Simulation summary

Within r²SCAN, LaRhGe2 (Immm) is found to have a Fermi-level density of states of 0.36 per eV per atom.
Within r²SCAN, SrCa2MgAu4 (R-3m) is found to have a Fermi-level density of states of 0.59 per eV per atom.
YMg14Hf (Amm2) was studied in r²SCAN, where its Fermi-level density of states equals 0.53 per eV per atom.
Within r²SCAN, La6RuIr2Pt (R3) is found to have a Fermi-level density of states of 0.45 per eV per atom.